First-principles data

When hexagonal NbAuGa (space group No. 194) is calculated with HISS, the computed energy band gap is 0.00 eV.
When tetragonal Ga<sub>2</sub>SiS (space group No. 122) is calculated with r2SCAN + SOC, the σ<sub>aa</sub>/τ at zero doping and T = 900 K is 0.00073 ×10¹⁸ per Ω m s and the conductivity-to-relaxation-time ratio (undoped, c direction, 900 K) is 0.00087 ×10¹⁸ per Ω m s.
We ran r2SCAN meta-GGA on CsSnBr3 (space group P4/mbm) (+3% biaxial strain in the (001) plane, other dimensions held) and found that its energy relative to the unstrained structure is 8.914 meV atom⁻¹ and its mean in-plane stress σ<sub>∥</sub> (positive = tensile) is 1.216 GPa.
We ran MGGAC on cubic Sr<sub>4</sub>PoS<sub>3</sub> (space group No. 221) and found that its hole effective mass m<sub>h</sub>* harmonically averaged over directions is 0.470 m_0.
We ran r2SCAN meta-GGA on orthorhombic LaAgGaAl<sub>2</sub> (space group No. 44) and found that its shear modulus μ is 51.2 GPa, its Young's modulus E is 127 GPa, its Poisson's ratio is 0.24, its ρ is 5.93 g/cm³, its bulk modulus B is 80.8 GPa and its A^U is 0.19.
When monoclinic V<sub>3</sub>Zn<sub>4</sub> (space group No. 11) is calculated with r2SCAN meta-GGA, the V 3d PDOS at E<sub>F</sub> (states/eV/V atom) is 0.74 and the Zn 3d PDOS at E<sub>F</sub> (states/eV/Zn atom) is 0.010.
When monoclinic InSnTe<sub>3</sub> (space group No. 12) is calculated with r2SCAN+rVV10, the ε<sub>2</sub> at 0.5 eV excluding the intraband (Drude) term is 10, the ε<sub>2</sub> at 0.75 eV excluding the intraband (Drude) term is 16, the ε<sub>2</sub> at 1 eV excluding the intraband (Drude) term is 12, the ε<sub>2</sub> at 1.25 eV excluding the intraband (Drude) term is 9.3, the ε<sub>2</sub> at 1.5 eV excluding the intraband (Drude) term is 12 and the ε<sub>2</sub> at 2 eV excluding the intraband (Drude) term is 15.
We ran r2SCAN+rVV10 on monoclinic CsLaSnSe<sub>3</sub> (space group No. 11) and found that its principal EFG component V<sub>zz</sub> at the Cs site is -6.18 ×10²¹ V/m², its Cs-site field-gradient asymmetry parameter is 0.33, its abs(C<sub>Q</sub>) for Cs is 0.513 MHz, its highest nuclear quadrupole resonance frequency of cesium is 0.109 MHz, its principal EFG component V<sub>zz</sub> at the La site is 4.28 ×10²¹ V/m² and its La-site field-gradient asymmetry parameter is 0.39.